We ran r²SCAN on famatinite-type Cu<sub>3</sub>SbSe<sub>4</sub> (remark: may be too low, without LO-TO splitting) and found that its highest lattice vibrational frequency is 213 cm⁻¹.
We ran r²SCAN+rVV10 on Mg2MnTe3 (space group Cc) and found that its highest lattice vibrational frequency is 279 cm⁻¹, its highest Γ-point LO phonon wavenumber is 278 cm⁻¹, its average phonon frequency ⟨ω⟩ is 149 cm⁻¹, its Debye temperature θ<sub>D</sub> from the average phonon frequency is 286 K, its largest frequency gap in the phonon band structure is 60 cm⁻¹ and its phonon zero-point energy E<sub>ZP</sub> is 27.7 meV atom⁻¹.
We ran r²SCAN on calcium diselenite (CaSe<sub>2</sub>O<sub>5</sub>) (space group Pbcn) and found that its highest lattice vibrational frequency is 914 cm⁻¹, its highest Γ-point LO phonon wavenumber is 914 cm⁻¹, its average phonon frequency ⟨ω⟩ is 345 cm⁻¹, its Debye temperature θ<sub>D</sub> from the average phonon frequency is 662 K, its largest frequency gap in the phonon band structure is 169 cm⁻¹ and its phonon zero-point energy E<sub>ZP</sub> is 64.2 meV atom⁻¹.
We ran r²SCAN on Ag<sub>3</sub>TiF<sub>7</sub> (space group R3m) and found that its highest lattice vibrational frequency is 580 cm⁻¹, its highest Γ-point LO phonon wavenumber is 580 cm⁻¹, its average phonon frequency ⟨ω⟩ is 236 cm⁻¹, its Debye temperature θ<sub>D</sub> from the average phonon frequency is 453 K, its largest frequency gap in the phonon band structure is 44 cm⁻¹ and its phonon zero-point energy E<sub>ZP</sub> is 43.9 meV atom⁻¹.
When CaPtGeO6 (space group P-31c) is calculated with r²SCAN (remark: may be too low, without LO-TO splitting), the highest lattice vibrational frequency is 689 cm⁻¹.
We ran r²SCAN+U on alpha-VO(TeO<sub>3</sub>) (space group P2<sub>1</sub>/c) and found that its highest lattice vibrational frequency is 860 cm⁻¹, its highest Γ-point LO phonon wavenumber is 860 cm⁻¹, its average phonon frequency ⟨ω⟩ is 377 cm⁻¹, its Debye temperature θ<sub>D</sub> from the average phonon frequency is 722 K, its largest frequency gap in the phonon band structure is 27 cm⁻¹ and its phonon zero-point energy E<sub>ZP</sub> is 70.0 meV atom⁻¹.
When strontium pyroborate (Sr<sub>2</sub>B<sub>2</sub>O<sub>5</sub>) (space group P2<sub>1</sub>/c) is calculated with r²SCAN, the highest lattice vibrational frequency is 1492 cm⁻¹, the highest Γ-point LO phonon wavenumber is 1492 cm⁻¹, the average phonon frequency ⟨ω⟩ is 493 cm⁻¹, the Debye temperature θ<sub>D</sub> from the average phonon frequency is 947 K, the largest frequency gap in the phonon band structure is 213 cm⁻¹ and the phonon zero-point energy E<sub>ZP</sub> is 91.8 meV atom⁻¹.
When VW3Se8 (space group P-6m2) is calculated with r²SCAN+rVV10 (remark: may be too low, without LO-TO splitting), the highest lattice vibrational frequency is 361 cm⁻¹.
When NaNb3O8 (space group Pmmn) is calculated with r²SCAN, the highest lattice vibrational frequency is 1003 cm⁻¹, the highest Γ-point LO phonon wavenumber is 1003 cm⁻¹, the average phonon frequency ⟨ω⟩ is 366 cm⁻¹, the Debye temperature θ<sub>D</sub> from the average phonon frequency is 703 K, the largest frequency gap in the phonon band structure is 39 cm⁻¹ and the phonon zero-point energy E<sub>ZP</sub> is 68.2 meV atom⁻¹.
We ran r²SCAN on europium hydroxide (Eu(OH)<sub>3</sub>) (space group P6<sub>3</sub>/m) (remark: Force constants that were fitted to randomly displaced supercells do give a clearly imaginary mode, which these waves may have missed) and found that its highest lattice vibrational frequency is 3802 cm⁻¹, its highest Γ-point LO phonon wavenumber is 3802 cm⁻¹, its average phonon frequency ⟨ω⟩ is 856 cm⁻¹, its Debye temperature θ<sub>D</sub> from the average phonon frequency is 1643 K, its largest frequency gap in the phonon band structure is 2985 cm⁻¹ and its phonon zero-point energy E<sub>ZP</sub> is 159.3 meV atom⁻¹.
When Ba2MgB6O12 (space group R-3) is calculated with r²SCAN, the highest lattice vibrational frequency is 1551 cm⁻¹, the average phonon frequency ⟨ω⟩ is 583 cm⁻¹, the Debye temperature θ<sub>D</sub> from the average phonon frequency is 1119 K, the largest frequency gap in the phonon band structure is 178 cm⁻¹, the phonon zero-point energy E<sub>ZP</sub> is 108.5 meV atom⁻¹ and the gravimetric heat capacity at constant volume (298 K) is 0.559 J/g·K.
We ran r²SCAN on α-zirconium sulfate and found that its highest lattice vibrational frequency is 1359 cm⁻¹, its highest Γ-point LO phonon wavenumber is 1359 cm⁻¹, its average phonon frequency ⟨ω⟩ is 525 cm⁻¹, its Debye temperature θ<sub>D</sub> from the average phonon frequency is 1008 K, its largest frequency gap in the phonon band structure is 343 cm⁻¹ and its phonon zero-point energy E<sub>ZP</sub> is 97.7 meV atom⁻¹.
When MgTiRh<sub>4</sub>Zn<sub>2</sub> (space group P4/mmm) is calculated with r²SCAN, the highest lattice vibrational frequency is 329 cm⁻¹, the average phonon frequency ⟨ω⟩ is 186 cm⁻¹, the Debye temperature θ<sub>D</sub> from the average phonon frequency is 356 K, the largest frequency gap in the phonon band structure is 42 cm⁻¹, the phonon zero-point energy E<sub>ZP</sub> is 34.5 meV atom⁻¹ and the gravimetric heat capacity at constant volume (298 K) is 0.302 J/g·K.
When matlockite-type yttrium oxychloride is calculated with r²SCAN, the highest lattice vibrational frequency is 608 cm⁻¹, the highest Γ-point LO phonon wavenumber is 588 cm⁻¹, the average phonon frequency ⟨ω⟩ is 261 cm⁻¹, the Debye temperature θ<sub>D</sub> from the average phonon frequency is 501 K, the largest frequency gap in the phonon band structure is 67 cm⁻¹ and the phonon zero-point energy E<sub>ZP</sub> is 48.6 meV atom⁻¹.
When Ba<sub>2</sub>MnTe<sub>3</sub> (space group Pnma) is calculated with r²SCAN+rVV10, the highest lattice vibrational frequency is 200 cm⁻¹, the average phonon frequency ⟨ω⟩ is 97 cm⁻¹, the Debye temperature θ<sub>D</sub> from the average phonon frequency is 186 K, the largest frequency gap in the phonon band structure is 35 cm⁻¹, the phonon zero-point energy E<sub>ZP</sub> is 18.0 meV atom⁻¹ and the gravimetric heat capacity at constant volume (298 K) is 0.206 J/g·K.
We ran r²SCAN+rVV10 on Sn<sub>5</sub>S<sub>6</sub> (space group C2/m) and found that its highest lattice vibrational frequency is 229 cm⁻¹, its average phonon frequency ⟨ω⟩ is 129 cm⁻¹, its Debye temperature θ<sub>D</sub> from the average phonon frequency is 247 K, its largest frequency gap in the phonon band structure is 0 cm⁻¹, its phonon zero-point energy E<sub>ZP</sub> is 23.9 meV atom⁻¹ and its gravimetric heat capacity at constant volume (298 K) is 0.336 J/g·K.
When ZnGa<sub>2</sub>Se<sub>2</sub>S<sub>2</sub> (space group C2) is calculated with r²SCAN, the highest lattice vibrational frequency is 367 cm⁻¹, the highest Γ-point LO phonon wavenumber is 367 cm⁻¹, the average phonon frequency ⟨ω⟩ is 192 cm⁻¹, the Debye temperature θ<sub>D</sub> from the average phonon frequency is 369 K, the largest frequency gap in the phonon band structure is 29 cm⁻¹ and the phonon zero-point energy E<sub>ZP</sub> is 35.8 meV atom⁻¹.
When CaNi2F6 (space group P-31m) is calculated with r²SCAN+U, the highest lattice vibrational frequency is 519 cm⁻¹, the highest Γ-point LO phonon wavenumber is 519 cm⁻¹, the average phonon frequency ⟨ω⟩ is 276 cm⁻¹, the Debye temperature θ<sub>D</sub> from the average phonon frequency is 529 K, the largest frequency gap in the phonon band structure is 0 cm⁻¹ and the phonon zero-point energy E<sub>ZP</sub> is 51.3 meV atom⁻¹.
When barium tritelluride (BaTe<sub>3</sub>) (space group P-42<sub>1</sub>m) is calculated with r²SCAN+rVV10, the highest lattice vibrational frequency is 167 cm⁻¹, the highest Γ-point LO phonon wavenumber is 167 cm⁻¹, the average phonon frequency ⟨ω⟩ is 85 cm⁻¹, the Debye temperature θ<sub>D</sub> from the average phonon frequency is 163 K, the largest frequency gap in the phonon band structure is 30 cm⁻¹ and the phonon zero-point energy E<sub>ZP</sub> is 15.8 meV atom⁻¹.
When InGa3N4 (space group Cm) is calculated with r²SCAN, the highest lattice vibrational frequency is 715 cm⁻¹, the highest Γ-point LO phonon wavenumber is 715 cm⁻¹, the average phonon frequency ⟨ω⟩ is 394 cm⁻¹, the Debye temperature θ<sub>D</sub> from the average phonon frequency is 755 K, the largest frequency gap in the phonon band structure is 173 cm⁻¹ and the phonon zero-point energy E<sub>ZP</sub> is 73.2 meV atom⁻¹.
We ran r²SCAN+rVV10 on Cs<sub>4</sub>MnSe<sub>4</sub> (space group Ccce) (remark: may be too low, without LO-TO splitting) and found that its highest lattice vibrational frequency is 314 cm⁻¹.
When Cu<sub>2</sub>MnSnSe<sub>2</sub>S<sub>2</sub> (space group C2) is calculated with r²SCAN (remark: may be too low, without LO-TO splitting), the highest lattice vibrational frequency is 327 cm⁻¹.
We ran r²SCAN on SrCaO2 (space group R-3m) and found that its highest lattice vibrational frequency is 520 cm⁻¹, its highest Γ-point LO phonon wavenumber is 520 cm⁻¹, its average phonon frequency ⟨ω⟩ is 255 cm⁻¹, its Debye temperature θ<sub>D</sub> from the average phonon frequency is 489 K, its largest frequency gap in the phonon band structure is 0 cm⁻¹ and its phonon zero-point energy E<sub>ZP</sub> is 47.4 meV atom⁻¹.
We ran r²SCAN on potassium cuprate(III) (KCuO<sub>2</sub>) (space group Cmcm) and found that its highest lattice vibrational frequency is 727 cm⁻¹, its highest Γ-point LO phonon wavenumber is 727 cm⁻¹, its average phonon frequency ⟨ω⟩ is 320 cm⁻¹, its Debye temperature θ<sub>D</sub> from the average phonon frequency is 614 K, its largest frequency gap in the phonon band structure is 106 cm⁻¹ and its phonon zero-point energy E<sub>ZP</sub> is 59.5 meV atom⁻¹.
We ran r²SCAN on titanite-type CaGe<sub>2</sub>O<sub>5</sub> (space group C2/c) and found that its highest lattice vibrational frequency is 882 cm⁻¹, its average phonon frequency ⟨ω⟩ is 402 cm⁻¹, its Debye temperature θ<sub>D</sub> from the average phonon frequency is 771 K, its largest frequency gap in the phonon band structure is 53 cm⁻¹, its phonon zero-point energy E<sub>ZP</sub> is 74.7 meV atom⁻¹ and its gravimetric heat capacity at constant volume (298 K) is 0.546 J/g·K.
We ran r²SCAN+U on CaCrB3O7 (space group Cmme) and found that its highest lattice vibrational frequency is 1379 cm⁻¹, its highest Γ-point LO phonon wavenumber is 1362 cm⁻¹, its average phonon frequency ⟨ω⟩ is 587 cm⁻¹, its Debye temperature θ<sub>D</sub> from the average phonon frequency is 1126 K, its largest frequency gap in the phonon band structure is 19 cm⁻¹ and its phonon zero-point energy E<sub>ZP</sub> is 109.2 meV atom⁻¹.
We ran r²SCAN+rVV10 on BiInTe (space group Pnma) and found that its highest lattice vibrational frequency is 178 cm⁻¹, its average phonon frequency ⟨ω⟩ is 94 cm⁻¹, its Debye temperature θ<sub>D</sub> from the average phonon frequency is 181 K, its largest frequency gap in the phonon band structure is 16 cm⁻¹, its phonon zero-point energy E<sub>ZP</sub> is 17.5 meV atom⁻¹ and its gravimetric heat capacity at constant volume (298 K) is 0.162 J/g·K.
When gibbsite aluminum hydroxide is calculated with r²SCAN+rVV10, the highest lattice vibrational frequency is 3748 cm⁻¹, the highest Γ-point LO phonon wavenumber is 3748 cm⁻¹, the average phonon frequency ⟨ω⟩ is 1001 cm⁻¹, the Debye temperature θ<sub>D</sub> from the average phonon frequency is 1919 K, the largest frequency gap in the phonon band structure is 2268 cm⁻¹ and the phonon zero-point energy E<sub>ZP</sub> is 186.1 meV atom⁻¹.
When SrZn2 (space group Imma) is calculated with r²SCAN, the highest lattice vibrational frequency is 157 cm⁻¹, the average phonon frequency ⟨ω⟩ is 104 cm⁻¹, the Debye temperature θ<sub>D</sub> from the average phonon frequency is 200 K, the largest frequency gap in the phonon band structure is 0 cm⁻¹, the phonon zero-point energy E<sub>ZP</sub> is 19.4 meV atom⁻¹ and the gravimetric heat capacity at constant volume (298 K) is 0.335 J/g·K.
We ran r²SCAN+U on olivine MgNiSiO<sub>4</sub> and found that its highest lattice vibrational frequency is 1050 cm⁻¹, its highest Γ-point LO phonon wavenumber is 1050 cm⁻¹, its average phonon frequency ⟨ω⟩ is 451 cm⁻¹, its Debye temperature θ<sub>D</sub> from the average phonon frequency is 865 K, its largest frequency gap in the phonon band structure is 207 cm⁻¹ and its phonon zero-point energy E<sub>ZP</sub> is 83.8 meV atom⁻¹.
When SrTaF<sub>7</sub> (space group P2<sub>1</sub>/m) is calculated with r²SCAN, the highest lattice vibrational frequency is 664 cm⁻¹, the highest Γ-point LO phonon wavenumber is 664 cm⁻¹, the average phonon frequency ⟨ω⟩ is 288 cm⁻¹, the Debye temperature θ<sub>D</sub> from the average phonon frequency is 553 K, the largest frequency gap in the phonon band structure is 43 cm⁻¹ and the phonon zero-point energy E<sub>ZP</sub> is 53.6 meV atom⁻¹.
We ran r²SCAN on Ag<sub>5</sub>Cu<sub>2</sub>F<sub>12</sub> (space group C2/m) (remark: has imaginary modes; may be too low, without LO-TO splitting) and found that its highest lattice vibrational frequency is 506 cm⁻¹.